DFT results

| Formula | Space group | Case | Method | Remark | Result |
|---|---|---|---|---|---|
| MgZnS2 | P-4m2 | Eu on Zn's site | HSE06 | - | (+/0) level relative to the valence band maximum 0.91 eV; (+/0) level's depth below the conduction band minimum 2.90 eV |
| T2-MgAl₂C₂ | - | lithium atom occupying a magnesium lattice site | r²SCAN with HSE06 band edges | - | (0/-) level relative to the valence band maximum 0.02 eV; (0/-) level's depth below the conduction band minimum 2.47 eV |
| m-HfO₂ | - | complex of lithium in an interstitial position and a sulfur atom occupying an oxygen lattice site | r2SCAN | a level of S_O–Li_i may be missing | (3+/+) level relative to the valence band maximum 1.07 eV |
| orthorhombic Cu₂SiS₃ | Cmc2₁ | silicon interstitial | r²SCAN with HSE06 band edges | - | (2+/0) level relative to the valence band maximum 0.49 eV; (2+/0) level's depth below the conduction band minimum 1.90 eV; (0/-) level relative to the valence band maximum 1.33 eV; (0/-) level's depth below the conduction band minimum 1.06 eV; (-/2-) level relative to the valence band maximum 1.76 eV; (-/2-) level's depth below the conduction band minimum 0.63 eV |
| BaSrZn2O2Se2 | P3m1 | La on Sr's site | r²SCAN with HSE06 band edges | - | (+/0) level relative to the valence band maximum 3.11 eV; (+/0) level's depth below the conduction band minimum 0.03 eV |
| V2O5 | C2/m | Ti on V's site | HSE06 | - | (2+/+) level relative to the valence band maximum 1.28 eV; (2+/+) level's depth below the conduction band minimum 1.85 eV; (+/-) level relative to the valence band maximum 1.59 eV; (+/-) level's depth below the conduction band minimum 1.54 eV |
| tetragonal TbPO₄ | I4₁/amd | magnesium atom occupying a terbium lattice site | HSE06 | further charges may be stable; 4f levels left out | (0/-) level relative to the valence band maximum 0.64 eV; (0/-) level's depth below the conduction band minimum 7.24 eV |
| Ag3NSeO3 | R3c | Sr on Ag's site | r²SCAN with HSE06 band edges | - | (+/0) level relative to the valence band maximum 1.77 eV; (+/0) level's depth below the conduction band minimum 0.08 eV |